Computed values

CuInSb (P4/nmm) by AM05 => density of states within about 0.2 eV of the Fermi level 0.406 states/eV per atom
RbF2 (I4/mmm), +1% uniaxial strain along [100] by PBEsol => density of states within about 0.2 eV of the Fermi level 1.251 states/eV per atom, mean Fermi velocity 1.502 10⁵ m/s, energy relative to the unstrained cell 0.122 meV/atom, uniaxial stress, positive in tension 0.275 GPa
V3Ru2Fe2, (0001) slab, about 12 Å thick (on the ordered crystal's own axes), with Ni for the outermost Fe by r2SCAN (remark: doubtful: the cells may be in different spin or electronic states, so their differences needn't come from the stated change) => density of states within about 0.2 eV of the Fermi level 0.766 states/eV per atom, spin polarisation near the Fermi level 27.76 %
Cs2Rh2NiS4, (110) slab, about 8 Å thick (on the ordered crystal's own axes) by r2SCAN => density of states within about 0.2 eV of the Fermi level 0.592 states/eV per atom, spin polarisation near the Fermi level 17.55 %, largest spin moment on one atom 0.503 μB
BaNiZnH6 (P-6m2) by r2SCAN+rVV10 => density of states within about 0.2 eV of the Fermi level 0.098 states/eV per atom
Mn4Co3Ni (P4/mmm) by LDA => density of states within about 0.2 eV of the Fermi level 1.050 states/eV per atom, spin polarisation near the Fermi level 48.27 %, shear modulus (Hill average) 104.4 GPa, Young's modulus (Hill average) 270.9 GPa, elastic constant C11 318.0 GPa, elastic constant C12 184.6 GPa
IrB3 (P-6m2), (11-20) surface, 5.8 Å film by r2SCAN+D3(BJ)+SOC (remark: doubtful) => density of states within about 0.2 eV of the Fermi level 0.350 states/eV per atom
Fe7Ga3 (1 0 0) (C2/m), 12.7 Å film by PBEsol => density of states within about 0.2 eV of the Fermi level 0.709 states/eV per atom, spin polarisation near the Fermi level -36.50 %, largest spin moment on one atom 2.646 μB
Ta5Nb2Ni6 (10-11) (R-3m), 8.3 Å film by HSE06 => density of states within about 0.2 eV of the Fermi level 0.642 states/eV per atom
PtCo2Ge2 (P4/mbm) by GAM => density of states within about 0.2 eV of the Fermi level 0.708 states/eV per atom
MgAg4Al2 (0001) (R-3m), 20.8 Å film by r2SCAN+rVV10 => density of states within about 0.2 eV of the Fermi level 0.259 states/eV per atom
TaZrCoSi2 (C2/m), on the lattice of HfZrCoSi2 by r2SCAN => density of states within about 0.2 eV of the Fermi level 0.468 states/eV per atom